Computed values

At the r²SCAN+rVV10 level, triclinic C14H14MoO6 [P-1] shows an occupation n_2p per O atom of 4.4 and a barycentre of the filled part of the O 2p band referenced to the valence band edge E_v of -5.00 eV.
According to r²SCAN+rVV10, NaCmCl4 [P-1] has a number of electrons in occupied 6d states per curium atom of 1.7, a number of electrons in occupied 5f states per curium atom of 7.1, a centre of the filled Cm 5f band with respect to the valence band maximum of -1.24 eV, an occupation n_3p per Cl atom of 5.5 and a barycentre of the filled part of the Cl 3p band referenced to the valence band edge E_v of -1.51 eV.
At the DFT (r2SCAN) level, tetragonal BiInSbO6 [P42nm] shows an occupation n_2p per O atom of 5.0 and an occupied O 2p band centre relative to E_F of -3.59 eV.
According to DFT (r2SCAN), tetragonal Ti2ZnIn [P4/mmm] has an occupation n_5p per In atom of 2.9 and an occupied In 5p band centre relative to E_F of -2.91 eV.
According to DFT (r2SCAN), orthorhombic TaVO5 [Pnma] has an occupation n_5d per Ta atom of 2.2, a barycentre of the filled part of the Ta 5d band referenced to the valence band edge E_v of -3.75 eV, an occupation n_3d per V atom of 2.9, a barycentre of the filled part of the V 3d band referenced to the valence band edge E_v of -3.38 eV, an occupation n_2p per O atom of 4.8 and a barycentre of the filled part of the O 2p band referenced to the valence band edge E_v of -2.36 eV.
At the DFT (r2SCAN) level, monoclinic Na3Ca2RhO6 [C2/m] shows an occupation n_4d per Rh atom of 6.7, a barycentre of the filled part of the Rh 4d band referenced to the valence band edge E_v of -4.10 eV, an occupation n_2p per O atom of 5.1 and a barycentre of the filled part of the O 2p band referenced to the valence band edge E_v of -2.34 eV.
According to DFT (r2SCAN), monoclinic Ti2O(PO4)2·H2O [P21] has an occupation n_3d per Ti atom of 1.9, a barycentre of the filled part of the Ti 3d band referenced to the valence band edge E_v of -3.43 eV, an occupation n_1s per H atom of 0.3, a barycentre of the filled part of the H 1s band referenced to the valence band edge E_v of -7.15 eV, an occupation n_3p per P atom of 1.0 and a barycentre of the filled part of the P 3p band referenced to the valence band edge E_v of -5.03 eV.
At the DFT (r2SCAN) level, monoclinic NaCe2(PO4)3 [Cc] shows an occupation n_2p per O atom of 4.9 and a barycentre of the filled part of the O 2p band referenced to the valence band edge E_v of -2.59 eV.
At the DFT (r2SCAN) level, V2ReSi [Ama2] shows an occupation n_3d per V atom of 4.0, an occupied V 3d band centre relative to E_F of -2.20 eV, an occupation n_5d per Re atom of 6.1, an occupied Re 5d band centre relative to E_F of -3.38 eV, an occupation n_3p per Si atom of 3.1 and an occupied Si 3p band centre relative to E_F of -4.45 eV.
At the r²SCAN+rVV10 level, MnSbSe2 [P21/m] shows an occupation n_3d per Mn atom of 5.3, an occupied Mn 3d band centre relative to E_F of -3.51 eV, an occupation n_5s per Sb atom of 1.8, an occupied Sb 5s band centre relative to E_F of -8.90 eV, an occupation n_5p per Sb atom of 2.9 and an occupied Sb 5p band centre relative to E_F of -3.20 eV.
According to DFT (r2SCAN), CoZn4 [I4/m] has an occupation n_3d per Co atom of 8.1, an occupied Co 3d band centre relative to E_F of -1.94 eV, an occupation n_3d per Zn atom of 10 and an occupied Zn 3d band centre relative to E_F of -7.78 eV.
At the DFT (r2SCAN) level, rhombohedral LaMg2Au4In [R-3m] shows an occupation n_5s per In atom of 1.5, an occupied In 5s band centre relative to E_F of -5.64 eV, an occupation n_5p per In atom of 2.8 and an occupied In 5p band centre relative to E_F of -3.61 eV.